DFT results

monoclinic Na3LiZr2Se6 (C2/m, monoclinic)
functional: r2SCAN
C44: 25.5 GPa
C55: 25.3 GPa
C66: 28.7 GPa
C15: -3.9 GPa
C25: 4.9 GPa
C35: 0.6 GPa

tetragonal Tl2MoBr6 (I4/m, tetragonal)
functional: r²SCAN+U+rVV10
net spin moment: 0.00 Bohr magnetons per atom

cubic Y3Au3Sb4 (I-43d, cubic), conduction electrons
functional: r²SCAN with spin–orbit coupling
remark: The undoped crystal's own electrons and holes change the coefficient by 10 μV/K or more up to 10¹⁸ per cm³ at 600 K and up to 10¹⁹ at 900 K, and the second set's often at heavier doping and lower temperature too. Those values hang on the gap, and on giving electrons and holes the same relaxation time. r2SCAN usually makes a gap too narrow. HSE06 gives these bands a gap of 0.86 eV
Seebeck coefficient at 900 K and a carrier concentration of 1e+18 cm⁻³: -344 μV/K
Seebeck coefficient at 900 K and a carrier concentration of 1e+19 cm⁻³: -405 μV/K
Seebeck coefficient at 900 K and a carrier concentration of 1e+20 cm⁻³: -246 μV/K
Seebeck coefficient at 900 K and a carrier concentration of 1e+21 cm⁻³: -82 μV/K

tetragonal LaBiCu2O2Se2 (P4mm, tetragonal), Mg_La defect, defect formation energy minimized over growth conditions
functional: r²SCAN with HSE06 band edges
charge-state 0 formation energy (EF at the VB maximum): 0.95 eV
charge-state -1 formation energy (EF at the VB maximum): 0.96 eV